Simulation summary

orthorhombic AlTe3 (Ibam) by r2SCAN+D4 → total magnetic moment 0.00 μB/formula unit
WReB (Ima2) by DFT-r2SCAN → magnetic moment 0.00 μB per formula unit
orthorhombic Ba3GeO4 (Pnma) by DFT-r2SCAN → net moment 0.00 μB/formula unit
triclinic Ti2FePtNi4Pd4 (P1) by DFT-r2SCAN (remark: another spin order may be lower) → magnetic moment per formula unit 5.13 μB
orthorhombic Sr2GaSn (Amm2) by DFT-r2SCAN → net magnetic moment 0.00 μB per formula unit
CaGa2As2 (R-3m) by r2SCAN+rVV10 → total magnetic moment 0.00 μB/formula unit
tetragonal CrO(PO4) (P4/n) by r2SCAN+U+rVV10 → magnetic moment 1.00 μB/formula unit
rhombohedral LiFeHfTiO6 (R3) by TASK (remark: another spin order may be lower) → magnetic moment 5.0 μB/formula unit
monoclinic Sr2Cu(AsO4)2 (C2/m) by DFT-r2SCAN → magnetic moment 0.00 μB per formula unit
orthorhombic Ni3Pt7Cu2 (Fmmm) by DFT-r2SCAN → total magnetic moment 4.31 μB/formula unit
monoclinic Ni4Au (C2/m) by WC (remark: another spin order may be lower) → net magnetic moment 2.43 μB per formula unit
tetragonal Li2HgSiTe4 (I-42m) by HSE06+D3 → total magnetic moment 0.00 μB per formula unit